Simulation summary

## Ni₈N(111) in Fm-3m, terminated by N over 4 Ni
r²SCAN results
work function: 5.5 eV

## CsCd2VCl8 in P-1
r²SCAN+U+rVV10 results
CBM effective mass: 6.50 m₀

## Al₆CuPt₂ in Immm, neutral Al-on-Cu antisite defect (Al(Cu)), 36-atom cell, from the pure elements
HSE06 results
remark: doubtful: it includes the strain energy of another functional's geometry
defect formation energy: 0.6 eV

## CoRuP4 in P2/m
r²SCAN results
D(EF): 0.16 per eV per atom

## I-42d ZnSnP₂(101) with an I4₁/amd TaBO₄(100) overlayer
r²SCAN+rVV10 results
work of separation (WoS): 1.05 J/m2
shortest distance across the interface: 2.01 Å
interface dipole: 0.426 eV

## amorphous CuWCoN (atomic ratio Cu:W:Co:N = 60:23:10:7)
r²SCAN results
remark: a learned potential made the glass
density (d): 11.564 g/cm³
average CN: 11.563
average bond distance: 2.593 Å
energy of formation ΔEf: 0.264 eV per atom

## TiMgCl₆ in P-31m
r²SCAN+rVV10 results
ΔHf: -2.0 eV per atom

## Ba8NSe3S3 in R-3m
r²SCAN+rVV10 results
B/G: 1.82
longitudinal elastic wave velocity (vl): 3.92 km s⁻¹
shear wave velocity: 2.21 km s⁻¹
mean sound speed: 2.46 km s⁻¹
Debye temperature θD: 223 K
minimal lattice thermal conductivity (k_min): 0.43 W m-1 K-1

## SnHg₂SiAs₄ in I-4, neutral vacancy on the Hg sublattice (V(Hg)), site 2a at 0 0 0, Hg-rich
r²SCAN+rVV10 results
defect formation energy: 1.3 eV

## RuCsIO₆ in P312
HSE06 results
calculated Eg (direct): 2.04 eV

## Ba5Sb4 in P21/c, Bi substituting for Sb (7-fold site), 1 in 16
PET-OMat-S (machine-learned potential) results
substitution energy: 0.3 eV

## SnZnYb in P6₃mc, electrons as charge carriers
r²SCAN+SOC results
remark: The undoped crystal's own electrons and holes change the coefficient by 10 μV/K or more up to 10²¹ per cm³ at 300 K, up to 10²¹ at 600 K and up to 10²¹ at 900 K, and the second set's often at heavier doping and lower temperature too. Those values hang on the overlap, and on giving electrons and holes the same relaxation time. r2SCAN can close a real gap
Seebeck coefficient S at T = 600 K and doping concentration 1e+18 cm⁻³: -68 μV/K
Seebeck coefficient S at T = 600 K and doping concentration 1e+19 cm⁻³: -67 μV/K
Seebeck coefficient S at T = 600 K and doping concentration 1e+20 cm⁻³: -67 μV/K
Seebeck coefficient S at T = 600 K and doping concentration 1e+21 cm⁻³: -60 μV/K

## GaZn₂AgO₄ in I-42m, vacancy on the Zn sublattice (V(Zn))
HSE06 results
remark: further charges may be stable
acceptor ionization energy (-1/0): 0.93 eV
Ec − ε(-1/0): 0.71 eV
ε(-2/-1) − Ev: 1.30 eV
Ec − ε(-2/-1): 0.34 eV

## Ta₂V₀.₇₅Co₀.₂₅O₆ in P4₂/mnm, configurationally random alloy
r²SCAN+U results
mixing energy: 0.0 meV/atom
symmetric Margules parameter W: 0.002 eV per shared site
net magnetic spin moment μ_spin: 0.00 μB per atom
theoretical density: 8.15 g/cm³
excess volume relative to Vegard's law: 0.0 %

## Ti₃PtSr₄O₁₂ in P4/m, electrons as charge carriers
HSE06+SOC results
Seebeck coefficient S at T = 300 K and doping concentration 1e+18 cm⁻³: -483 μV/K
Seebeck coefficient S at T = 300 K and doping concentration 1e+19 cm⁻³: -286 μV/K
Seebeck coefficient S at T = 300 K and doping concentration 1e+20 cm⁻³: -98 μV/K
Seebeck coefficient S at T = 300 K and doping concentration 1e+21 cm⁻³: -35 μV/K

## Na₂ZnU₂(C₂O₄)₆·4H₂O in P-1
r²SCAN+U results
avg. Bader charge (Na): 0.91 e
avg. Bader charge (Zn): 1.45 e
avg. Bader charge (U): 2.81 e
avg. Bader charge (H): 0.64 e
avg. Bader charge (C): 1.76 e
avg. Bader charge (O): -1.25 e